DFT results

Q: What does r²SCAN give for the platinum vanadium selenide Pt15VSe16 (Fmm2)?
A: The conventional cell volume (Z = 4) is 2780 Å³ and the volume per atom is 21.72 Å³.

Task: estimate the r²SCAN result for the manganese copper boride Mn22CuB6 (Fm-3m).
Answer: conventional cell volume (116 atoms) 1276 Å³

Task: estimate the r²SCAN result for the gallium silicide Ga5Si (P-62m).
Answer: conventional cell volume 104.4 Å³, number of formula units Z 1 and volume per atom 17.39 Å³

Task: estimate the r²SCAN result for GaAl3As2PBi (Cm).
Answer: conventional cell volume (16 atoms) 388.2 Å³

Q: What does r2SCAN+U give for Cs2CoSiO4 (Cmc21)?
A: The conventional cell volume is 594.2 Å³ and the number of atoms in the cell is 32.

Task: estimate the r²SCAN result for the lutetium platinum silicide LuPt2Si2 (I4/mmm).
Answer: conventional cell volume 167.2 Å³ and number of formula units Z 2

Q: What does OFR2 give for YAuOS (Cmme)?
A: The conventional cell volume is 275.3 Å³ and the number of atoms in the cell is 16.

Q: What does r²SCAN give for the titanium manganese nitride Ti3Mn3N (Fd-3m)?
A: The conventional cell volume (Z = 16) is 1444 Å³.

Task: estimate the PET-OMat-S+D3(BJ) (machine-learned potential) result for AlOCl (Pmmn).
Answer: conventional cell volume (6 atoms) 89.21 Å³ and volume per atom 14.87 Å³

Task: estimate the r²SCAN result for intermetallic CaLaGdCu6 (P6/mmm).
Answer: conventional cell volume (Z = 2) 350.1 Å³

Q: What does r2SCAN+rVV10 give for the potassium tungsten oxide K2WO4 (Pnma)?
A: The conventional cell volume is 512.4 Å³ and the number of atoms in the cell is 28.

Task: estimate the rev-vdW-DF2 result for Au4P2S6 (P-1).
Answer: conventional cell volume (12 atoms) 273.5 Å³

Q: What does MS2 give for SiC (I-4)?
A: The conventional cell volume is 214.5 Å³ and the number of formula units Z is 10.

Task: estimate the AM05 result for the strontium zinc oxide SrZn3O4 (Pm-3m).
Answer: conventional cell volume (8 atoms) 95.16 Å³

Q: What does PET-OMAD-S (machine-learned potential) give for Ag2In2Te3Se (Pc)?
A: The conventional cell volume (16 atoms) is 505.3 Å³ and the volume per atom is 31.58 Å³.

Q: What does r²SCAN give for Hg3ZnS3Se (Pm)?
A: The conventional cell volume (8 atoms) is 200.3 Å³ and the volume per atom is 25.04 Å³.

Q: What does CHGNet 0.3.0 (machine-learned potential) give for the zirconium oxide ZrO2 (Pbcn)?
A: The conventional cell volume is 156.5 Å³ and the number of formula units Z is 4.

Q: What does GGA-PBEsol give for the scandium nitride Sc5N4 (C2/m)?
A: The conventional cell volume is 450.7 Å³ and the number of formula units Z is 4.

Task: estimate the r²SCAN result for the hafnium nickel carbide HfNiC2 (P4/nmm).
Answer: conventional cell volume (Z = 2) 80.30 Å³ and volume per atom 10.04 Å³

Q: What does r²SCAN give for Cs3RbN6I2 (P4)?
A: The conventional cell volume (12 atoms) is 355.4 Å³.

Task: estimate the GGA-PBEsol result for Sr2AlBiO6 (I4/m).
Answer: conventional cell volume (20 atoms) 250.5 Å³

Task: estimate the r²SCAN result for intermetallic LaAu2Sn (R-3m).
Answer: conventional cell volume (hexagonal axes) 1449 Å³ and number of atoms in the cell 60

Q: What does r²SCAN give for β-Ti?
A: The conventional cell volume (2 atoms) is 34.44 Å³.

Q: What does GGA-PBE give for the zinc cadmium sulfide Zn5CdS6 (P31m)?
A: The conventional cell volume is 253.0 Å³, the number of formula units Z is 1 and the volume per atom is 21.08 Å³.

Q: What does r²SCAN give for the molybdenum bismuth arsenide MoBiAs (C2/m)?
A: The conventional cell volume is 279.2 Å³ and the number of formula units Z is 4.

Q: What does r²SCAN give for BaMgAgBi (F-43m)?
A: The conventional cell volume (16 atoms) is 478.1 Å³.

Task: estimate the r²SCAN result for intermetallic TaMo2 (I4/mmm).
Answer: conventional cell volume 97.92 Å³ and number of atoms in the cell 6

Q: What does r²SCAN give for the gallium oxide GaO (Imm2)?
A: The conventional cell volume (8 atoms) is 122.3 Å³ and the volume per atom is 15.29 Å³.

Q: What does PET-OMat-S (machine-learned potential) give for Ti2AlC (R-3m)?
A: The conventional cell volume (hexagonal axes, 12 atoms) is 168.8 Å³.

Task: estimate the PET-MAD-S 1.6 (machine-learned potential) result for the palladium aluminum germanide Pd7AlGe2 (I4/mmm).
Answer: conventional cell volume 311.2 Å³, number of atoms in the cell 20 and volume per atom 15.56 Å³

Task: estimate the r2SCAN+rVV10 result for Tl2PbGeBr6 (P21/c).
Answer: conventional cell volume 650.8 Å³ and number of formula units Z 2

Q: What does PET-OMAD-S (machine-learned potential) give for In2SnTe4S (P1)?
A: The conventional cell volume (8 atoms) is 286.7 Å³.